| Crystal | Symmetry | Functional | Result |
|---|---|---|---|
| tetragonal VMoTaO6 | #113 | r²SCAN | conventional cell volume 195.2 Å³; number of formula units Z 2 |
| orthorhombic AuAg2In2 | #41 | r²SCAN | conventional cell volume 427.2 Å³; number of atoms in the cell 20 |
| monoclinic Fe3Pt6Ni2Ag | #12 | EAM (force field) | conventional cell volume 318.0 Å³; number of formula units Z 2; volume per atom 13.25 Å³ |
| orthorhombic Ti3MoSi8 | #21 | r²SCAN | conventional cell volume 330.5 Å³; number of atoms in the cell 24 |
| rhombohedral Mg9Si5 | #155 | r²SCAN | conventional cell volume (hexagonal axes, 84 atoms) 1630 Å³; volume per atom 19.41 Å³ |
| NiFeCrO4 | Imma | r²SCAN | conventional cell volume 283.1 Å³; number of formula units Z 4; volume per atom 10.11 Å³ |
| orthorhombic ordered PtGe0.5Si0.5 | #31 | PET-OMat-S (machine-learned potential) | conventional cell volume (8 atoms) 128.5 Å³ |
| trigonal ordered Na0.5Li0.5MgPdH3 | #164 | PET-OMat-S (machine-learned potential) | conventional cell volume 145.0 Å³; number of atoms in the cell 12 |
| face-centered cubic Ti | - | GGA-PBEsol | conventional cell volume 66.41 Å³; number of atoms in the cell 4 |
| cubic ScTi16Fe15 | #225 | r²SCAN | conventional cell volume (Z = 4) 1770 Å³; volume per atom 13.83 Å³ |
| tetragonal PbGa | #119 | PET-MAD-S 1.6 (machine-learned potential) | conventional cell volume 103.8 Å³; number of atoms in the cell 4 |
| BaCu2Al | R-3m | r²SCAN | conventional cell volume (hexagonal axes) 275.5 Å³; number of formula units Z 3; volume per atom 22.96 Å³ |
| CoVWN4 | P-4m2 | r²SCAN | conventional cell volume (28 atoms) 296.8 Å³ |
| hexagonal GaTe | P63/mmc | PBE+D3(BJ) | conventional cell volume (Z = 4) 239.5 Å³; volume per atom 29.93 Å³ |
| hexagonal LiCaAs | #194 | GGA-PBEsol | conventional cell volume 120.8 Å³; number of formula units Z 2; volume per atom 20.13 Å³ |
| trigonal Rb3ClBr2 | #164 | MACE-MPA-0 (machine-learned potential) | conventional cell volume (6 atoms) 244.4 Å³ |
| cubic Hf8CoPd9Sn8 | #216 | r²SCAN | conventional cell volume 2075 Å³; number of formula units Z 4; volume per atom 19.95 Å³ |
| CsCl-type ScAu | - | HSE | conventional cell volume 39.06 Å³; number of formula units Z 1 |
| rhombohedral Ba3LaTa3O12 | #160 | SevenNet-0 (machine-learned potential) | conventional cell volume (hexagonal axes, Z = 3) 820.3 Å³ |
| tetragonal Ti2Mo2Co5Ni | #123 | GGA-PBE | conventional cell volume 128.3 Å³; number of atoms in the cell 10 |
| CrPd2Pt | I-4m2 | r²SCAN | conventional cell volume (Z = 2) 117.9 Å³ |
| tetragonal W2NiPt | #123 | r²SCAN | conventional cell volume (4 atoms) 57.27 Å³; volume per atom 14.32 Å³ |
| tetragonal Ta2WO6 | #136 | r²SCAN+U | conventional cell volume (Z = 2) 213.5 Å³ |
| Rh3AsP | I212121 | GGA-PBEsol | conventional cell volume (20 atoms) 287.2 Å³; volume per atom 14.36 Å³ |
| tetragonal ScRhGa5 | #123 | GGA-PBEsol | conventional cell volume (7 atoms) 115.8 Å³; volume per atom 16.54 Å³ |
| rhombohedral FeAuF6 | #148 | GGA-PBEsol | conventional cell volume (hexagonal axes, Z = 3) 353.7 Å³ |
| Cd4SeTe3 | R3m | GGA-PBEsol | conventional cell volume (hexagonal axes, 24 atoms) 784.2 Å³ |
| Ti4Sn11WO32 | Fmm2 | r²SCANh | conventional cell volume 2216 Å³; number of atoms in the cell 192; volume per atom 11.54 Å³ |
| NiIn2Sb3 | P2 | r²SCAN+rVV10 | conventional cell volume 2053 Å³; number of formula units Z 12 |
| monoclinic MgCd3Zn2Te5Se | #8 | MACE-MPA-0 (machine-learned potential) | conventional cell volume 791.4 Å³; number of formula units Z 2; volume per atom 32.97 Å³ |
| hexagonal Hf3GaC2 | #194 | PET-MAD-S 1.6 (machine-learned potential) | conventional cell volume 179.0 Å³; number of atoms in the cell 12; volume per atom 14.92 Å³ |
| tetragonal EuMnCoGe2 | #119 | r²SCAN | conventional cell volume 179.8 Å³; number of formula units Z 2 |